Computed values

P21/c HfO2(111) on Pbam PbZrO3(100); r2SCAN+rVV10 with HSE06 band edges; ΔEv (film relative to the substrate): -2.29 eV; ΔEc (film relative to the substrate): -0.162 eV
CuAg₂AsSe₄ (I-4), vacant selenium site, growth conditions most conducive to defect formation; r2SCAN+rVV10 with HSE06 band edges (remark: further charges may be stable); formation energy at the VBM for charge state 0: 0.86 eV
BiCuVO6 (P-1); r2SCAN+rVV10; formation energy: -1.4 eV per atom
N₂TeSe₂ (C2/m); HSE06; electronic dielectric constant: 10.9; optical refractive index: 3.31; refractive index anisotropy (Δn): 2.085; sub-bandgap reflectance: 0.287; clamped-ion polarisability: 23.7 Å³ per formula unit
In₁₂C₂P₃N (P1); PBEsol; atomic volume: 20 Å3/atom
InAl3Sb4 (P-43m), In vacancy; HSE06; (0/−) thermodynamic transition level above the valence band edge: 0.38 eV; (0/−) thermodynamic transition level below the conduction band edge: 1.12 eV; (−/2−) thermodynamic transition level above the valence band edge: 0.68 eV; (−/2−) thermodynamic transition level below the conduction band edge: 0.83 eV
Fe3Al (Fm-3m), (210) surface; r2SCAN; surface energy per unit area: 2.2 J/m²
Cu12Fe17RuO40 (C2/m); r2SCAN; bulk modulus: 170 GPa
AgRh₆Cr (P4/mmm); SevenNet-l3i5 (machine-learned potential); bulk modulus: 260 GPa
NiRhTe4 (P2/m); r2SCAN+rVV10; main component Vzz of the EFG tensor at Ni: 1.30 ×10²¹ V/m²; nickel electric field gradient (EFG) asymmetry parameter: 0.30; Ni quadrupolar coupling constant CQ (absolute value): 5.10 MHz; highest nuclear quadrupole resonance frequency of nickel: 2.59 MHz; main component Vzz of the EFG tensor at Rh: 3.01 ×10²¹ V/m²; rhodium electric field gradient (EFG) asymmetry parameter: 0.17
Mg₂SrH₆ (P-31m), ε_biax = -0.75% in the (11-20) plane; PET-MAD-S 1.6 (machine-learned potential); atomic volume: 13 Å3/atom
Mo₂CrTa₃ (P4/mmm); PET-OMat-S (machine-learned potential); single-crystal elastic constant C44: 42.46 GPa; VRH Poisson's ratio: 0.378; polycrystalline longitudinal sound velocity: 4.692 km/s; transverse acoustic velocity vT in polycrystalline form: 2.081 km/s; ΘD (elastic): 276.2 K
MgTaZn2 (P4/mmm); r2SCAN; absorption cross section per particle volume (C_abs/V) for a small sphere immersed in water, 400 to 700 nm: 10 μm²/μm³; absorption cross section per particle volume (C_abs/V) for a small sphere immersed in water, 700 to 1350 nm: 5.5 μm²/μm³
Cr₂Ag₂O₇ (P-1), p-type carriers; HSE06 with spin–orbit coupling; thermopower S with 1e+18 carriers/cm³ at room temperature: 701 uV/K; thermopower S with 1e+19 carriers/cm³ at room temperature: 503 uV/K; thermopower S with 1e+20 carriers/cm³ at room temperature: 308 uV/K; thermopower S with 1e+21 carriers/cm³ at room temperature: 129 uV/K
Ag₆BaTe₄ (Cm); r2SCAN+rVV10; energy above hull (E_hull): 79 meV per atom; atomization energy per atom: 3.22 eV per atom; mass density: 7.25 g/cm^3; formation energy with SOC: -0.376 eV per atom
AuAg2 (I4/mmm), neutral Ag vacancy, 27-atom cell; r2SCAN+SOC; electronic density of states near the Fermi level (within about 0.4 eV): 0.251 states/eV per atom